Calculated properties

r2SCAN meta-GGA gives Zn₂Cu₃Mg (P6₃/mmc) a calculated energy gap of 0.00 eV.
r²SCAN+rVV10 with HSE06 band edges gives the S vacancy (V_S) in InSb₂S₄Cl (C2/m) (Wyckoff position 4i (0.04, 0, 0.22), at the chemical potential limit that most favours the defect) (remark: further charges may be stable) an E_f(q = +2, E_F = E_VBM) of -1.23 eV, an E_f(q = +1, E_F = E_VBM) of 0.25 eV, an E_f(q = 0, E_F = E_VBM) of 1.51 eV, an E_f(q = -1, E_F = E_VBM) of 3.14 eV and an E_f(q = -2, E_F = E_VBM) of 4.34 eV.
r2SCAN meta-GGA predicts that ULa₁₀S₁₆ (P4̄) has an average partial charge on lanthanum by Bader partitioning of 1.88 e, an average partial charge on uranium by Bader partitioning of 1.93 e and an average partial charge on sulfur by Bader partitioning of -1.29 e.
DFT (PBEsol) predicts that Mo₂TiSi₆ (C222) has a volume per atom of 13.4 A^3/atom.